Calculated properties

Task: estimate the r2SCAN+rVV10 result for triclinic SrH4P2O6 (P-1).
Answer: phonon free energy at 50 K 147 meV atom⁻¹, phonon free energy at 100 K 145 meV atom⁻¹, phonon free energy at 200 K 137 meV atom⁻¹, phonon free energy at 298 K 124 meV atom⁻¹, phonon free energy at 600 K 58 meV atom⁻¹ and phonon free energy at 1000 K -74 meV atom⁻¹

Q: What does r²SCAN give for cubic BiRb3O3 (P2_13)?
A: The phonon free energy at 50 K is 33 meV atom⁻¹, the phonon free energy at 100 K is 27 meV atom⁻¹, the phonon free energy at 200 K is 3 meV atom⁻¹, the phonon free energy at 298 K is -32 meV atom⁻¹, the phonon free energy at 600 K is -179 meV atom⁻¹ and the phonon free energy at 1000 K is -433 meV atom⁻¹.

Task: estimate the r²SCAN result for Ir2Al9 (P21/c).
Answer: phonon free energy at 50 K 43 meV atom⁻¹, phonon free energy at 100 K 41 meV atom⁻¹, phonon free energy at 200 K 28 meV atom⁻¹, phonon free energy at 298 K 5 meV atom⁻¹, phonon free energy at 600 K -105 meV atom⁻¹ and phonon free energy at 1000 K -310 meV atom⁻¹

Task: estimate the r2SCAN+rVV10 result for tetragonal AlInBaTe4 (P4/nbm).
Answer: phonon free energy at 50 K 21 meV atom⁻¹, phonon free energy at 100 K 13 meV atom⁻¹, phonon free energy at 200 K -16 meV atom⁻¹, phonon free energy at 298 K -57 meV atom⁻¹, phonon free energy at 600 K -225 meV atom⁻¹ and phonon free energy at 1000 K -508 meV atom⁻¹

Task: estimate the r2SCAN+rVV10 result for Sr3Ga2Sb4 (C2/c).
Answer: phonon free energy at 50 K 19 meV atom⁻¹, phonon free energy at 100 K 13 meV atom⁻¹, phonon free energy at 200 K -16 meV atom⁻¹, phonon free energy at 298 K -55 meV atom⁻¹, phonon free energy at 600 K -221 meV atom⁻¹ and phonon free energy at 1000 K -502 meV atom⁻¹

Q: What does r²SCAN give for tetragonal Nd4Na5Si4O16F (I-4)?
A: The phonon free energy at 50 K is 70 meV atom⁻¹, the phonon free energy at 100 K is 68 meV atom⁻¹, the phonon free energy at 200 K is 57 meV atom⁻¹, the phonon free energy at 298 K is 39 meV atom⁻¹, the phonon free energy at 600 K is -53 meV atom⁻¹ and the phonon free energy at 1000 K is -228 meV atom⁻¹.

Task: estimate the r2SCAN+rVV10 result for luzonite-type Ga3InAs4.
Answer: phonon free energy at 50 K 31 meV atom⁻¹, phonon free energy at 100 K 27 meV atom⁻¹, phonon free energy at 200 K 8 meV atom⁻¹, phonon free energy at 298 K -22 meV atom⁻¹, phonon free energy at 600 K -157 meV atom⁻¹ and phonon free energy at 1000 K -395 meV atom⁻¹

Task: estimate the r²SCAN result for tetragonal Pd4Ti2HfSb4 (I-42m).
Answer: phonon free energy at 50 K 28 meV atom⁻¹, phonon free energy at 100 K 24 meV atom⁻¹, phonon free energy at 200 K 4 meV atom⁻¹, phonon free energy at 298 K -27 meV atom⁻¹, phonon free energy at 600 K -167 meV atom⁻¹ and phonon free energy at 1000 K -411 meV atom⁻¹

Q: What does r²SCAN give for hexagonal V3Ba5O12F (P6_3/m)?
A: The phonon free energy at 50 K is 59 meV atom⁻¹, the phonon free energy at 100 K is 56 meV atom⁻¹, the phonon free energy at 200 K is 42 meV atom⁻¹, the phonon free energy at 298 K is 19 meV atom⁻¹, the phonon free energy at 600 K is -89 meV atom⁻¹ and the phonon free energy at 1000 K is -287 meV atom⁻¹.

Task: estimate the r²SCAN result for hexagonal InTbO3 (P6_3cm).
Answer: phonon free energy at 50 K 58 meV atom⁻¹, phonon free energy at 100 K 56 meV atom⁻¹, phonon free energy at 200 K 46 meV atom⁻¹, phonon free energy at 298 K 27 meV atom⁻¹, phonon free energy at 600 K -68 meV atom⁻¹ and phonon free energy at 1000 K -250 meV atom⁻¹

Q: What does r²SCAN give for cubic Rh6Y2BC (Fm-3m)?
A: The phonon free energy at 50 K is 41 meV atom⁻¹, the phonon free energy at 100 K is 38 meV atom⁻¹, the phonon free energy at 200 K is 22 meV atom⁻¹, the phonon free energy at 298 K is -4 meV atom⁻¹, the phonon free energy at 600 K is -125 meV atom⁻¹ and the phonon free energy at 1000 K is -343 meV atom⁻¹.

Task: estimate the r²SCAN result for CuZn2AlS4 (I-42m).
Answer: phonon free energy at 50 K 43 meV atom⁻¹, phonon free energy at 100 K 40 meV atom⁻¹, phonon free energy at 200 K 25 meV atom⁻¹, phonon free energy at 298 K 1 meV atom⁻¹, phonon free energy at 600 K -114 meV atom⁻¹ and phonon free energy at 1000 K -325 meV atom⁻¹

Task: estimate the r2SCAN+rVV10 result for trigonal Sr3SeS2 (P-3m1).
Answer: phonon free energy at 50 K 27 meV atom⁻¹, phonon free energy at 100 K 23 meV atom⁻¹, phonon free energy at 200 K 2 meV atom⁻¹, phonon free energy at 298 K -30 meV atom⁻¹, phonon free energy at 600 K -171 meV atom⁻¹ and phonon free energy at 1000 K -418 meV atom⁻¹

Task: estimate the r2SCAN+rVV10 result for monoclinic AlSe (C2/m).
Answer: phonon free energy at 50 K 39 meV atom⁻¹, phonon free energy at 100 K 36 meV atom⁻¹, phonon free energy at 200 K 19 meV atom⁻¹, phonon free energy at 298 K -8 meV atom⁻¹, phonon free energy at 600 K -131 meV atom⁻¹ and phonon free energy at 1000 K -353 meV atom⁻¹

Task: estimate the r²SCAN result for alpha-Zr (P6_3/mmc).
Answer: phonon free energy at 50 K 24 meV atom⁻¹, phonon free energy at 100 K 19 meV atom⁻¹, phonon free energy at 200 K -4 meV atom⁻¹, phonon free energy at 298 K -38 meV atom⁻¹, phonon free energy at 600 K -188 meV atom⁻¹ and phonon free energy at 1000 K -446 meV atom⁻¹

Q: What does r2SCAN+rVV10 give for rocksalt RbCl?
A: The phonon free energy at 50 K is 17 meV atom⁻¹, the phonon free energy at 100 K is 9 meV atom⁻¹, the phonon free energy at 200 K is -22 meV atom⁻¹, the phonon free energy at 298 K is -64 meV atom⁻¹, the phonon free energy at 600 K is -239 meV atom⁻¹ and the phonon free energy at 1000 K is -532 meV atom⁻¹.

Q: What does r²SCAN give for tetragonal ZnPd5P (P4/mmm)?
A: The phonon free energy at 50 K is 29 meV atom⁻¹, the phonon free energy at 100 K is 25 meV atom⁻¹, the phonon free energy at 200 K is 4 meV atom⁻¹, the phonon free energy at 298 K is -27 meV atom⁻¹, the phonon free energy at 600 K is -166 meV atom⁻¹ and the phonon free energy at 1000 K is -410 meV atom⁻¹.

Task: estimate the r²SCAN result for orthorhombic CuCaO2 (Cmcm).
Answer: phonon free energy at 50 K 56 meV atom⁻¹, phonon free energy at 100 K 55 meV atom⁻¹, phonon free energy at 200 K 45 meV atom⁻¹, phonon free energy at 298 K 27 meV atom⁻¹, phonon free energy at 600 K -67 meV atom⁻¹ and phonon free energy at 1000 K -248 meV atom⁻¹

Q: What does r²SCAN give for SrSc2F8 (C2/m)?
A: The phonon free energy at 50 K is 53 meV atom⁻¹, the phonon free energy at 100 K is 51 meV atom⁻¹, the phonon free energy at 200 K is 41 meV atom⁻¹, the phonon free energy at 298 K is 23 meV atom⁻¹, the phonon free energy at 600 K is -73 meV atom⁻¹ and the phonon free energy at 1000 K is -258 meV atom⁻¹.

Task: estimate the r²SCAN result for Mn2TiS4 (Imma).
Answer: phonon free energy at 50 K 37 meV atom⁻¹, phonon free energy at 100 K 34 meV atom⁻¹, phonon free energy at 200 K 19 meV atom⁻¹, phonon free energy at 298 K -7 meV atom⁻¹, phonon free energy at 600 K -128 meV atom⁻¹ and phonon free energy at 1000 K -347 meV atom⁻¹

Q: What does r²SCAN give for triclinic K3GeO3NH2 (P-1)?
A: The phonon free energy at 50 K is 106 meV atom⁻¹, the phonon free energy at 100 K is 103 meV atom⁻¹, the phonon free energy at 200 K is 91 meV atom⁻¹, the phonon free energy at 298 K is 71 meV atom⁻¹, the phonon free energy at 600 K is -23 meV atom⁻¹ and the phonon free energy at 1000 K is -198 meV atom⁻¹.

Q: What does r²SCAN give for monoclinic TiCu2Se3 (C2/m)?
A: The phonon free energy at 50 K is 29 meV atom⁻¹, the phonon free energy at 100 K is 25 meV atom⁻¹, the phonon free energy at 200 K is 5 meV atom⁻¹, the phonon free energy at 298 K is -25 meV atom⁻¹, the phonon free energy at 600 K is -163 meV atom⁻¹ and the phonon free energy at 1000 K is -405 meV atom⁻¹.

Q: What does r²SCAN give for Lu2CdS4 (Fd-3m)?
A: The phonon free energy at 50 K is 33 meV atom⁻¹, the phonon free energy at 100 K is 29 meV atom⁻¹, the phonon free energy at 200 K is 10 meV atom⁻¹, the phonon free energy at 298 K is -20 meV atom⁻¹, the phonon free energy at 600 K is -153 meV atom⁻¹ and the phonon free energy at 1000 K is -389 meV atom⁻¹.

Q: What does r2SCAN+U give for orthorhombic WGa2MnO8 (Cmmm)?
A: The phonon free energy at 50 K is 74 meV atom⁻¹, the phonon free energy at 100 K is 73 meV atom⁻¹, the phonon free energy at 200 K is 66 meV atom⁻¹, the phonon free energy at 298 K is 52 meV atom⁻¹, the phonon free energy at 600 K is -25 meV atom⁻¹ and the phonon free energy at 1000 K is -182 meV atom⁻¹.

Task: estimate the r²SCAN result for orthorhombic FeWB (Pnma).
Answer: phonon free energy at 50 K 59 meV atom⁻¹, phonon free energy at 100 K 57 meV atom⁻¹, phonon free energy at 200 K 47 meV atom⁻¹, phonon free energy at 298 K 29 meV atom⁻¹, phonon free energy at 600 K -64 meV atom⁻¹ and phonon free energy at 1000 K -244 meV atom⁻¹

Q: What does r²SCAN give for 3R-InAgO2?
A: The phonon free energy at 50 K is 53 meV atom⁻¹, the phonon free energy at 100 K is 50 meV atom⁻¹, the phonon free energy at 200 K is 35 meV atom⁻¹, the phonon free energy at 298 K is 12 meV atom⁻¹, the phonon free energy at 600 K is -97 meV atom⁻¹ and the phonon free energy at 1000 K is -298 meV atom⁻¹.

Q: What does r²SCAN give for D8₈ Mn5Si3?
A: The phonon free energy at 50 K is 47 meV atom⁻¹, the phonon free energy at 100 K is 45 meV atom⁻¹, the phonon free energy at 200 K is 34 meV atom⁻¹, the phonon free energy at 298 K is 14 meV atom⁻¹, the phonon free energy at 600 K is -89 meV atom⁻¹ and the phonon free energy at 1000 K is -283 meV atom⁻¹.

Task: estimate the r2SCAN+U result for monoclinic Ni5O6 (C2/m).
Answer: phonon free energy at 50 K 66 meV atom⁻¹, phonon free energy at 100 K 65 meV atom⁻¹, phonon free energy at 200 K 58 meV atom⁻¹, phonon free energy at 298 K 44 meV atom⁻¹, phonon free energy at 600 K -36 meV atom⁻¹ and phonon free energy at 1000 K -197 meV atom⁻¹

Task: estimate the r²SCAN result for CuSnSbS4 (Imma).
Answer: phonon free energy at 50 K 31 meV atom⁻¹, phonon free energy at 100 K 27 meV atom⁻¹, phonon free energy at 200 K 7 meV atom⁻¹, phonon free energy at 298 K -23 meV atom⁻¹, phonon free energy at 600 K -159 meV atom⁻¹ and phonon free energy at 1000 K -399 meV atom⁻¹

Q: What does r2SCAN+rVV10 give for trigonal Cu3P2S8 (P-3m1)?
A: The phonon free energy at 50 K is 44 meV atom⁻¹, the phonon free energy at 100 K is 41 meV atom⁻¹, the phonon free energy at 200 K is 24 meV atom⁻¹, the phonon free energy at 298 K is -2 meV atom⁻¹, the phonon free energy at 600 K is -121 meV atom⁻¹ and the phonon free energy at 1000 K is -337 meV atom⁻¹.

Q: What does r²SCAN give for Sc2RuSi2 (C2/m)?
A: The phonon free energy at 50 K is 45 meV atom⁻¹, the phonon free energy at 100 K is 43 meV atom⁻¹, the phonon free energy at 200 K is 31 meV atom⁻¹, the phonon free energy at 298 K is 10 meV atom⁻¹, the phonon free energy at 600 K is -97 meV atom⁻¹ and the phonon free energy at 1000 K is -296 meV atom⁻¹.

Q: What does r2SCAN+U+rVV10 give for monoclinic In2Mn3F8 (C2/m)?
A: The phonon free energy at 50 K is 37 meV atom⁻¹, the phonon free energy at 100 K is 33 meV atom⁻¹, the phonon free energy at 200 K is 15 meV atom⁻¹, the phonon free energy at 298 K is -14 meV atom⁻¹, the phonon free energy at 600 K is -142 meV atom⁻¹ and the phonon free energy at 1000 K is -372 meV atom⁻¹.